{"formula": "HfN4NbTi2", "sg": "P3m1, trigonal", "xc": "r²SCAN", "volume [Å³/atom]": 10.3}
{"formula": "Ba2C11Mg6PdSc8Zr8", "sg": "R-3m, rhombohedral", "xc": "r²SCAN", "volume [Å³/atom]": 18.8}